DFT results

Compound, Space group, Theory, Result
Al2 Ni5 Zn1, "I4/mmm, No. 139", r2SCAN, "ħω_p (intraband, unscreened) 4.67 eV; minimum unscreened ħω_p over polarizations 3.38 eV; lowest volume plasmon energy Ep 16.49 eV; localized surface plasmon resonance quality factor −ε1/ε2 at 633 nm 0.31; percentage of solar radiation absorbed by an opaque slab 38 %; visible light transmittance of a 10 nm film 28 %"
Au3 Sn1 Y2, "Pmm2, No. 25", r2SCAN, "ħω_p (intraband, unscreened) 4.34 eV; minimum unscreened ħω_p over polarizations 3.14 eV; lowest volume plasmon energy Ep 12.00 eV; localized surface plasmon resonance quality factor −ε1/ε2 at 633 nm 0.02; percentage of solar radiation absorbed by an opaque slab 43 %; visible light transmittance of a 10 nm film 32 %"
Ag1 Au1 Bi1 Pd1, "F-43m, No. 216", r2SCAN, "ħω_p (intraband, unscreened) 5.40 eV; lowest volume plasmon energy Ep 11.12 eV; percentage of solar radiation absorbed by an opaque slab 39 %; visible light transmittance of a 10 nm film 16 %; mean interband ε″ (800–2500 nm) 20"
Y8C3NSe4, R-3m, r2SCAN, "ħω_p (intraband, unscreened) 2.93 eV; minimum unscreened ħω_p over polarizations 2.59 eV; lowest volume plasmon energy Ep 0.99 eV; optical transparency window width ΔE above the plasmon 0.42 eV; percentage of solar radiation absorbed by an opaque slab 69 %; visible light transmittance of a 10 nm film 51 %"
Ag3 Au2 Sn1, "Fddd, No. 70", r2SCAN, "ħω_p (intraband, unscreened) 6.34 eV; minimum unscreened ħω_p over polarizations 5.89 eV; localized surface plasmon resonance quality factor −ε1/ε2 at 633 nm 1.1; percentage of solar radiation absorbed by an opaque slab 23 %; visible light transmittance of a 10 nm film 29 %; hyperbolic bandwidth 0.00 eV"
Al9 Cu4 Sc11, "Cmmm, No. 65", r2SCAN, "ħω_p (intraband, unscreened) 2.75 eV; minimum unscreened ħω_p over polarizations 1.77 eV; lowest volume plasmon energy Ep 14.16 eV; localized surface plasmon resonance quality factor −ε1/ε2 at 633 nm 0.01; percentage of solar radiation absorbed by an opaque slab 43 %; visible light transmittance of a 10 nm film 22 %"
Ca3 Ge4 Pt4, "Immm, No. 71", r2SCAN, "ħω_p (intraband, unscreened) 3.46 eV; minimum unscreened ħω_p over polarizations 3.06 eV; lowest volume plasmon energy Ep 14.71 eV; percentage of solar radiation absorbed by an opaque slab 50 %; visible light transmittance of a 10 nm film 30 %; hyperbolic bandwidth 0.00 eV"
La1 Si3 Ti1, "P63/mmc, No. 194", r2SCAN, "ħω_p (intraband, unscreened) 2.98 eV; lowest volume plasmon energy Ep 15.52 eV; percentage of solar radiation absorbed by an opaque slab 48 %; visible light transmittance of a 10 nm film 24 %; hyperbolic bandwidth 0.00 eV; mean interband ε″ (800–2500 nm) 28"